DFT results

cubic Y2O3 in Ia-3, Ge on Y's site next to a vacancy of Y by r²SCAN (remark: the host may rearrange around Ge_Y–v_Y(+1)) => transition level (+/2-) above E_v 0.95 eV
Ag5F2S4V in Amm2, orthorhombic, electron transport by HSE06 + SOC => Seebeck coefficient (1e+18 cm⁻³ doping, 900 K) -574 μV K⁻¹, Seebeck coefficient (1e+19 cm⁻³ doping, 900 K) -484 μV K⁻¹, Seebeck coefficient (1e+20 cm⁻³ doping, 900 K) -290 μV K⁻¹, Seebeck coefficient (1e+21 cm⁻³ doping, 900 K) -114 μV K⁻¹
layered perovskite Sr2RuO4 in I4/mmm by r²SCAN+DMFT at 600 K => DMFT magnetic-ion character of the band-edge states (lesser of the two edge values, 0 if there is no gap or a broad band defines it) 0.00 %
AgCl4K2Rb in P2/m, monoclinic by PBEsol => ΔH_f -1.54 eV per atom
InMg2O6Sb in R3, rhombohedral by G₀W₀@r²SCAN => computed smallest vertical QP gap minus fundamental QP gap (G₀W₀ without e–h interaction) 0.11 eV
PtRb2Te2 in Immm, orthorhombic by r²SCAN+rVV10 => V/N 34.3 Å^3/atom
Ir5Sn7 in I4mm, tetragonal by r²SCAN (remark: metallic, and in good metals electrons carry most of the heat) => κ_e (Wiedemann–Franz, 300 K) 12 W/mK, bulk-to-shear modulus ratio 2.29, longitudinal wave velocity 4.45 km/s, shear-wave speed c_s 2.34 km/s, v_m 2.61 km/s, θ_D 287 K, glass limit of κ_lat 0.69 W/mK
Ca2FN in Fd-3m, cubic, point defect H_i, under the most favorable growth conditions for the defect by r²SCAN with HSE06 band edges => charge-state +1 formation energy (E_F at the VB maximum) -1.06 eV, charge-state -1 formation energy (E_F at the VB maximum) 1.64 eV
Ge2HfO8Ti in I-4m2, tetragonal by r²SCAN => energy above the convex hull 110 meV atom⁻¹, cohesive energy 6.05 eV per atom, density 6.25 g cm⁻³, formation energy per atom including spin-orbit coupling -2.588 eV per atom
a-Zr-Ir-Ta (26 at.% Ir and 17 at.% Ta, balance Zr) by r²SCAN (remark: a learned potential made the glass; this method failed its lab check) => κ_e + κ_L at 100 K 1.90 W/mK, κ_e + κ_L at 150 K 2.69 W/mK, κ_e + κ_L at 200 K 3.47 W/mK, κ_e + κ_L at 250 K 4.24 W/mK, κ_e + κ_L at 400 K 6.56 W/mK, κ_e + κ_L at 500 K 8.15 W/mK
O8PdS2Tl in P-1, triclinic by HSE06 => largest magnitude of the magnetisation integrated over one Pd-centred atomic sphere 0.64 Bohr magnetons
In2Li2Se6Si in Cc, monoclinic, point defect Vac_In, 4a site (0.34, 0.07, 0.01), most favorable growth conditions for the defect by r²SCAN+rVV10 with HSE06 band edges (remark: further charges may be stable) => charge-state -3 formation energy (E_F at the VB maximum) 6.75 eV
zinc-blende GeSi, Sn_Ge–H_i complex, alloy in an ordered configuration by r²SCAN (remark: Sn_Ge–H_i(+1) can rearrange into a lower defect; Sn_Ge(0) can rearrange into a lower defect) => pairing energy for Sn_Ge⁰ + H_i⁺ → (Sn_Ge–H_i)⁺ (positive = bound) 0.02 eV
IrO6PdTe in P-31c, trigonal by r²SCAN => electric field gradient V_zz at Te 7.10 ×10²¹ V/m², EFG asymmetry parameter η at the Te site 0.01, electric field gradient V_zz at O -12.8 ×10²¹ V/m², EFG asymmetry parameter η at the O site 0.36, magnitude of the O quadrupole coupling constant 7.92 MHz, highest zero-field quadrupole resonance frequency of the O nuclei 2.32 MHz
MgS4Sc3 in I4/mmm, tetragonal by r²SCAN => ΔH_f -1.96 eV per atom
Rb6MgO4 in P63mc by r²SCAN => V/N 21.5 Å^3/atom
4H-CSi, point defect H_C, 2a site (0, 0, 0.19), most favorable growth conditions for the defect by r²SCAN with HSE06 band edges (remark: further charges may be stable) => charge-state +3 formation energy (E_F at the VB maximum) 1.20 eV, charge-state +2 formation energy (E_F at the VB maximum) 2.18 eV, charge-state +1 formation energy (E_F at the VB maximum) 3.01 eV, charge-state 0 formation energy (E_F at the VB maximum) 5.04 eV, charge-state -1 formation energy (E_F at the VB maximum) 7.78 eV, charge-state -2 formation energy (E_F at the VB maximum) 11.11 eV
Ca6Mg3Zn in P21/m, monoclinic by r²SCAN => mean net atomic charge of Ca from Bader analysis 1.15 e, mean net atomic charge of Mg from Bader analysis -1.57 e, mean net atomic charge of Zn from Bader analysis -2.21 e
AgCoN2Sr2 in Pmmm, orthorhombic by r²SCAN => magnetization M 0.00 μB per atom
RbCeNiF6 in P-31c by r²SCAN+U => energy above the convex hull 132 meV atom⁻¹, density 3.84 g cm⁻³
C20H22CdN8O6 in P-1, triclinic by r²SCAN + SOC => hole-band spin splitting 0.00 meV, valence-band spin-splitting strength α_v 0.00 eV Å, conduction-band spin splitting Δ_c 0.00 meV, spin-splitting strength α in the conduction band 0.00 eV Å
HfO4Si in I41/amd, tetragonal, P_Si–H_i complex by HSE06 (remark: the host may rearrange around P_Si–H_i(-6); some electrons of P_Si–H_i(-6) may be the host's own; P_Si–H_i(-6) may not be converged) => metastable transition level (5-/6-) above E_v 6.13 eV, metastable transition level (5-/6-) below E_c 1.11 eV
Ag3BiS3 in R3c by r²SCAN + SOC (remark: The undoped crystal's own electrons and holes change the coefficient by 10 μV/K or more up to 10¹⁸ per cm³ at 900 K, and the second set's often at heavier doping and lower temperature too. Those values hang on the gap, and on giving electrons and holes the same relaxation time. r2SCAN usually makes a gap too narrow. HSE06 gives these bands a gap of 1.28 eV) => thermopower S (undoped, a direction, 600 K) 253 μV K⁻¹, thermopower S (undoped, a direction, 900 K) 250 μV K⁻¹, undoped thermopower at 600 K with ∇T along c -178 μV K⁻¹, undoped thermopower at 900 K with ∇T along c -139 μV K⁻¹
Ca5MgTe5S in Cm by evGW0@r²SCAN => computed direct band gap 3.619 eV